Computed values

GeO12S4Si in #2 was studied in r2SCAN meta-GGA, where its unit cell volume equals 226.9 Å³, its number of formula units Z equals 1 and its volume per atom equals 12.61 Å³. Within r2SCAN meta-GGA, Au4NbTa2 in #139 is found to have a unit cell volume (14 atoms) of 246.5 Å³. Within r2SCAN+rVV10, RhTaO4 in I41md is found to have a unit cell volume (Z = 4) of 267.6 Å³. Within r2SCAN+rVV10, CdZn4Cl10 in C2/m is found to have a unit cell volume of 709.8 Å³, a number of formula units Z of 2 and a volume per atom of 23.66 Å³. Ti6Co5Ni3Zn2 in Pm was studied in DFT (PBEsol), where its unit cell volume equals 198.4 Å³, its number of formula units Z equals 1 and its volume per atom equals 12.40 Å³. Within r2SCAN+D3(BJ)-ATM, C8H7BrSe2 in #2 is found to have a unit cell volume of 465.1 Å³ and a number of formula units Z of 2. Within DFT-LDA, MgPb3Se6Sn2 in #156 is found to have a unit cell volume of 306.2 Å³, a number of formula units Z of 1 and a volume per atom of 25.51 Å³. Nb5Ga4 in P63/mcm was studied in r2SCAN meta-GGA, where its unit cell volume equals 298.3 Å³ and its number of atoms in the cell equals 18. Ni2Sc2Sn in #65 was studied in r2SCAN meta-GGA, where its unit cell volume (10 atoms) equals 173.3 Å³ and its volume per atom equals 17.33 Å³. Within r2SCAN meta-GGA, Fe3Se4 in Fd-3m (remark: not the ground state; doubtful) is found to have a unit cell volume (Z = 8) of 1135 Å³. CsNbRb2Te4 in #121 was studied in r2SCAN+rVV10, where its unit cell volume (Z = 2) equals 693.1 Å³. CsMgP in #129 was studied in DFT (PBE), where its unit cell volume equals 183.0 Å³ and its number of atoms in the cell equals 6. Co4FeNi6Pt in #71 was studied in EAM (force field), where its unit cell volume (24 atoms) equals 268.2 Å³ and its volume per atom equals 11.17 Å³. Within revPBE+D3, AlB2-type scandium diboride is found to have a unit cell volume (Z = 1) of 28.89 Å³. Within DFT (PBEsol), sodium zinc arsenate in #82 is found to have a unit cell volume of 201.4 Å³, a number of formula units Z of 2 and a volume per atom of 14.38 Å³. Ag2Ca3Cu in #65 was studied in PET-MAD-S 1.6 (machine-learned potential), where its unit cell volume (12 atoms) equals 286.9 Å³. KS8Ti4 in #87 was studied in r2SCAN+rVV10, where its unit cell volume (26 atoms) equals 523.4 Å³ and its volume per atom equals 20.13 Å³. Within r2SCAN+rVV10, CrNiV4 in #123 is found to have a unit cell volume of 73.94 Å³ and a number of atoms in the cell of 6. GePb3Sn2 in #156 was studied in optB88-vdW, where its unit cell volume equals 230.2 Å³ and its number of formula units Z equals 1. bismuth scandate in #99 was studied in MACE-MPA-0 (machine-learned potential), where its unit cell volume equals 76.40 Å³ and its number of atoms in the cell equals 5. Sc2AuN in R-3m was studied in r2SCAN meta-GGA, where its unit cell volume (hexagonal axes, Z = 3) equals 189.5 Å³. Within MACE-MPA-0 (machine-learned potential), 6H-zinc sulfide is found to have a unit cell volume (Z = 6) of 242.7 Å³. Within r2SCAN meta-GGA, NbPdPt6 in Fmmm is found to have a unit cell volume (Z = 4) of 493.1 Å³. Within WC, copper manganese tin sulfide in #42 is found to have a unit cell volume (Z = 4) of 640.8 Å³. Within DFT (PBEsol), AsCs2F6Rb in #225 is found to have a unit cell volume (Z = 4) of 827.4 Å³. Within r2SCAN meta-GGA, Cu3Ir8Li4Sb4Sc3Sn6Zr7 in #6 is found to have a unit cell volume (35 atoms) of 647.9 Å³. Within r2SCAN meta-GGA, Ag3GeMg4 in #166 is found to have a unit cell volume (hexagonal axes) of 437.7 Å³ and a number of formula units Z of 3. TaVMn2 in Fm-3m was studied in r2SCAN meta-GGA, where its unit cell volume equals 206.7 Å³ and its number of formula units Z equals 4. NaLaPb2O6 in P4/mmm was studied in DFT (PBEsol), where its unit cell volume equals 149.4 Å³ and its number of formula units Z equals 1. Within MACE-MPA-0 (machine-learned potential), Sr2HfZrO6 in P4/mbm is found to have a unit cell volume of 283.6 Å³, a number of formula units Z of 2 and a volume per atom of 14.18 Å³. CdHgSe2 in #115 was studied in revPBE, where its unit cell volume equals 125.9 Å³, its number of formula units Z equals 1 and its volume per atom equals 31.47 Å³. PtY3Zn2 in #123 was studied in WC, where its unit cell volume equals 128.1 Å³, its number of atoms in the cell equals 6 and its volume per atom equals 21.35 Å³.